formula & symmetry & case & functional & remark & result \\
\hline
Bi2CaO6Ti & R3, No. 146 & - & DFT (r2SCAN) & - & strongest IR peak position 501 1/cm; IR intensity of the most intense mode 2302 km/mol; summed IR intensity ΣI_IR 12082 km/mol; highest polar longitudinal optical phonon frequency 679 1/cm \\
Cd4S2Se3Zn & Imm2, No. 44 & - & PET-OMat-S (machine-learned potential) & - & bulk modulus 50 GPa \\
BaNiOS & Cmcm, No. 63 & - & CHGNet 0.3.0 (machine-learned potential) & - & θD from the mean sound velocity 199.2 K \\
Cl3MoN & P-1, No. 2 & - & r²SCAN+rVV10 & - & number of electrons in occupied 4d states per Mo atom 3.9; mean energy of the filled molybdenum 4d states measured from the valence band edge -3.31 eV; number of electrons in occupied 2p states per N atom 3.6; mean energy of the filled nitrogen 2p states measured from the valence band edge -2.75 eV; number of electrons in occupied 3p states per Cl atom 5.3; mean energy of the filled chlorine 3p states measured from the valence band edge -1.64 eV \\
Cu2IrZn2 & C2/c, No. 15 & 193Ir Mössbauer resonance & DFT (r2SCAN) & - & δIS (Ir, rel. to Ir metal) -0.31 mm/s \\
Al2Cu3GaSe6 & C2, No. 5 & selenium-site fluorine, site 4c at 0.25 0.38 0.0, in the growth that favours it most & r²SCAN with HSE06 band edges & further charges may be stable & formation energy E_f of the defect with charge +1 for a Fermi level at the top of the valence band 1.35 eV; formation energy E_f of the defect with charge 0 for a Fermi level at the top of the valence band 2.49 eV; formation energy E_f of the defect with charge -1 for a Fermi level at the top of the valence band 3.57 eV \\
AlZn2Zr3 & P4/mmm, No. 123 & - & DFT (r2SCAN) & - & electric field gradient (EFG) Vzz at zinc nuclei -2.23 ×10²¹ V/m²; asymmetry parameter of the electric field gradient at Zn 0.00; magnitude of the Zn quadrupole coupling constant 6.59 MHz; Zn NQR frequency ν_NQR (highest line) 1.98 MHz; electric field gradient (EFG) Vzz at aluminum nuclei -2.38 ×10²¹ V/m²; asymmetry parameter of the electric field gradient at Al 0.00 \\
SrMg2Bi2(10-11) (P-3m1) with a GaN(110) (F-43m) overlayer & - & - & r²SCAN+rVV10 with HSE06 band edges & - & VBM of GaN relative to SrMg2Bi2 -2.24 eV; CBM of GaN relative to SrMg2Bi2 0.20 eV \\
C12H15ClO3S & C2, No. 5 & - & r²SCAN+rVV10 & - & number of electrons in occupied 3p states per S atom 2.8; mean energy of the filled sulfur 3p states measured from the valence band edge -4.84 eV; number of electrons in occupied 3p states per Cl atom 5.1; mean energy of the filled chlorine 3p states measured from the valence band edge -3.01 eV \\
F6SnZr & P2/c, No. 13 & interstitial fluorine, in the growth that favours it most & r²SCAN+rVV10 with HSE06 band edges & - & defect formation energy with EF halfway between the VBM and CBM 1.06 eV \\
Cu3F8Zn & Cm, No. 8 & - & r²SCAN+U & - & energy above the hull (EAH) 77 meV atom⁻¹; ρ_calc 4.25 g/cm3 \\
BaO5PtSm2 & P4/mbm, No. 127 & at 600 K & DFT (r2SCAN) & - & phonon frequency below which 50% of the heat is carried for a grain size of 100 nm 75 1/cm; phonon frequency below which 90% of the heat is carried for a grain size of 100 nm 408 1/cm \\